CuGaO(PO4) in C2/m | r²SCAN | volume of the unit cell 370.9 Å³ | number of atoms in the cell 32
ordered Na0.5Li0.5S in P3m1 | PET-OMat-S (machine-learned potential) | volume of the conventional unit cell (8 atoms) 157.7 Å³
InB3Sb4 in P-4m2 | GGA-PBEsol | volume of the conventional unit cell 170.0 Å³ | number of atoms in the cell 8
ZnCdIn4O8 in F-43m | MACE-MPA-0 (machine-learned potential) | conventional cell volume 776.1 Å³ | number of formula units Z 4 | volume per atom 13.86 Å³
ZrVSi in P4/nmm | GGA-PBEsol | cell volume V 95.58 Å³ | number of formula units Z 2 | volume per atom 15.93 Å³
GeSn2N4 in R3m | PET-OMat-S (machine-learned potential) | unit-cell volume (hexagonal axes) 526.2 Å³ | number of formula units Z 6
Ba3Ag2Sb4 in C2/m | GGA-PBEsol | unit cell volume (18 atoms) 574.1 Å³ | volume per atom 31.89 Å³
Cd3PBi in Cmme | GGA-PBE | volume of the conventional unit cell 549.6 Å³ | number of formula units Z 4 | volume per atom 27.48 Å³
hcp Re | r²SCAN | unit-cell volume 29.40 Å³ | number of atoms in the cell 2
V in Im-3m | GGA-PBEsol | unit-cell volume 25.90 Å³ | number of atoms in the cell 2
Al2Se3S2 in Cm | GGA-PBEsol | cell volume (Z = 2) 312.0 Å³
LiBiTe2 in P3m1 | rev-vdW-DF2 | unit cell volume (4 atoms) 129.5 Å³ | volume per atom 32.37 Å³